Computed values

r²SCAN predicts that MgPd$_{2}$H (space group P6$_{2}$22) has a unit cell volume (Z = 3) of 151.1 Å³ and a volume per atom of 12.59 Å³.

LDA predicts that TiS3 (space group P21/m) has a cell volume (8 atoms) of 137.9 Å³.